Calculations on vimsite (CaB2O2(OH)4) with r²SCAN yield a volume of the conventional unit cell (Z = 4) of 421.7 Å³.
Calculations on monoclinic MgSiO3 [C2/m] with SevenNet-0 (machine-learned potential) yield a volume of the conventional unit cell (20 atoms) of 207.4 Å³.
With PBE+U, we obtain for Ga2V2O7 [Fd-3m] a volume of the conventional unit cell of 909.9 Å³ and a number of formula units Z of 8.
With HSE06, we obtain for ilmenite-type MgGeO3 [R-3] a volume of the conventional unit cell (hexagonal axes) of 290.4 Å³, a number of atoms in the cell of 30 and a volume per atom of 9.680 Å³.
With PBE, we obtain for tetragonal TaMo3 [I4/mmm] a volume of the conventional unit cell (Z = 2) of 130.4 Å³ and a volume per atom of 16.31 Å³.
With HISS, we obtain for KAg2SbSe4 [I-42m] a volume of the conventional unit cell of 469.6 Å³ and a number of formula units Z of 2.
Calculations on tetragonal TaPt3 [I4/mmm] with PBEsol yield a volume of the conventional unit cell (16 atoms) of 246.6 Å³ and a volume per atom of 15.41 Å³.
Calculations on tetragonal TiNb2 [I4/mmm] with r²SCAN yield a volume of the conventional unit cell (Z = 2) of 106.1 Å³.
With r²SCAN+rVV10, we obtain for cubic Li3La3Bi4 [I-43d] a volume of the conventional unit cell of 1060 Å³ and a number of atoms in the cell of 40.
With PBEsol, we obtain for Heusler ScCu2In [Fm-3m] a volume of the conventional unit cell of 251.0 Å³ and a number of formula units Z of 4.
Calculations on ZrHf2TiSi4 [Pmm2] with PBE yield a volume of the conventional unit cell of 137.7 Å³ and a number of formula units Z of 1.
With r²SCAN, we obtain for cryolite (Na3AlF6) a volume of the conventional unit cell of 230.6 Å³ and a number of atoms in the cell of 20.
Calculations on cubic AlNbO4 [F-43m] with HSE06 yield a volume of the conventional unit cell of 561.3 Å³ and a number of formula units Z of 4.
Calculations on orthorhombic SrGa2Te2Se2 [Cccm] with HSE06 yield a volume of the conventional unit cell of 861.3 Å³ and a number of formula units Z of 4.
With HSE06, we obtain for tetragonal Pd2InAl [P4/mmm] a volume of the conventional unit cell of 63.38 Å³, a number of formula units Z of 1 and a volume per atom of 15.84 Å³.
Calculations on monoclinic Li4BaBiSb [P2/m] with PBEsol yield a volume of the conventional unit cell of 344.1 Å³, a number of formula units Z of 2 and a volume per atom of 24.58 Å³.
Calculations on monoclinic ordered SiTe0.5S1.5 [C2] with AM05 yield a volume of the conventional unit cell (12 atoms) of 310.2 Å³ and a volume per atom of 25.85 Å³.
Calculations on monoclinic La4Pd5Pt2 [P2/m] with r²SCAN yield a volume of the conventional unit cell of 247.7 Å³ and a number of atoms in the cell of 11.
With PET-OMAD-S (machine-learned potential), we obtain for PbMgSSe [Pmm2] a volume of the conventional unit cell (4 atoms) of 100.1 Å³.
Calculations on cubic Hf4GaO8 [F-43m] with r²SCAN+SOC yield a volume of the conventional unit cell of 778.9 Å³, a number of atoms in the cell of 52 and a volume per atom of 14.98 Å³.
With HSEsol, we obtain for cubic InAl3As4 [P-43m] a volume of the conventional unit cell of 189.4 Å³, a number of formula units Z of 1 and a volume per atom of 23.67 Å³.
Calculations on orthorhombic AgPd2F11 [Ibam] with r²SCAN+rVV10 yield a volume of the conventional unit cell (Z = 4) of 847.8 Å³.
Calculations on MoC [P63/mmc] with PBEsol yield a volume of the conventional unit cell of 40.94 Å³ and a number of formula units Z of 2.
Calculations on tetragonal HfWO4 [P4/nmm] with PET-OMat-S (machine-learned potential) yield a volume of the conventional unit cell (12 atoms) of 129.7 Å³ and a volume per atom of 10.81 Å³.
With r²SCAN, we obtain for monoclinic Sc2Si2S7 [C2] a volume of the conventional unit cell of 487.1 Å³ and a number of atoms in the cell of 22.
Calculations on monoclinic V2O3 [C2/c] with r²SCAN+U yield a volume of the conventional unit cell (20 atoms) of 202.8 Å³.
Calculations on tetragonal ScZrMnCo [P4mm] with LDA yield a volume of the conventional unit cell of 58.96 Å³ and a number of formula units Z of 1.
Calculations on TaWSi2C4 [P3m1] with r²SCAN+SOC yield a volume of the conventional unit cell (8 atoms) of 94.71 Å³.
Calculations on monoclinic Pd2HfTaSe6 [C2/m] with r²SCAN+rVV10 yield a volume of the conventional unit cell (160 atoms) of 3651 Å³.
Calculations on orthorhombic La2GaGe [Amm2] with r²SCAN yield a volume of the conventional unit cell (Z = 2) of 220.7 Å³.
With MACE-MPA-0+D3(BJ) (machine-learned potential), we obtain for HfZrO4 [Cmmm] a volume of the conventional unit cell of 154.3 Å³ and a number of atoms in the cell of 12.
With r²SCAN, we obtain for InAl3P2Sb2 [C2] a volume of the conventional unit cell of 412.6 Å³, a number of atoms in the cell of 16 and a volume per atom of 25.79 Å³.